First-principles data

crystal	space group	system	functional	remark	result
orthorhombic Al$_6$Co$_5$	Immm	ε_[100] = +0.8%, uniaxial	MEAM (force field)	-	E$_{strain}$ 0.627 meV atom⁻¹; uniaxial stress (tension positive) 1.997 GPa
rhombohedral O$_{12}$ReTm$_6$	R-3	-	DFT (r2SCAN)	-	C11 245 GPa; C12 156 GPa; C13 106 GPa; C33 286 GPa; C44 76.1 GPa; C14 -22.6 GPa
amorphous hafnium strontium oxynitride (Sr/(Hf+Sr) = 0.17, N/(N+O) = 0.43)	-	-	r²SCAN with HSE06's shift	a learned potential made the glass	calculated Tauc band gap 3.404 eV; refractive index at 633 nm 2.312
monoclinic HfPd$_4$Sc	C2/m	-	DFT (r2SCAN)	-	g(E$_F$) 0.58 per eV per atom
AlB2-type CrB2	P6/mmm	-	DFT (LDA)	-	magnetic moment per atom 0.23 μB/atom
monoclinic Co$_2$O$_9$Sr$_3$Ti	C2	-	r²SCAN+U	-	partial DOS of Sr 4d states at E$_F$ per eV and Sr atom 0.005; partial DOS of Co 3d states at E$_F$ per eV and Co atom 0.058; partial DOS of Ti 3d states at E$_F$ per eV and Ti atom 0.015; partial DOS of O 2p states at E$_F$ per eV and O atom 0.13
cubic CCo$_3$Sc	Pm-3m	-	DFT (r2SCAN)	-	max. phonon frequency 683 cm⁻¹; centroid of the phonon DOS 280 cm⁻¹; Debye temperature Θ$_D$ based on the mean phonon frequency ⟨ω⟩ 537 K; maximum phonon gap width Δω$_{max}$ 241 cm⁻¹; ZPE 52.0 meV atom⁻¹; isochoric specific heat capacity (298 K) 0.448 J/g·K
trigonal AgS$_6$Ti$_3$	P-31c	-	DFT (r2SCAN)	metallic, and in good metals electrons carry most of the heat	electronic heat conductivity λ$_e$ at 300 K by the Wiedemann–Franz–Lorenz law 7.3 W m-1 K-1; K/G 1.96; compressional wave velocity 4.85 km s⁻¹; shear-wave speed c$_s$ 2.68 km s⁻¹; v$_m$ 2.98 km s⁻¹; θ$_{Debye}$ 329 K; amorphous limit of the lattice thermal conductivity 0.78 W m-1 K-1